| Crystal | Space group | Theory | Unit cell volume [Å³] | Number of formula units Z |
|---|---|---|---|---|
| tetragonal Zr₂AgCu | P4mm, no. 99 | r2SCAN | 74.73 | 1 |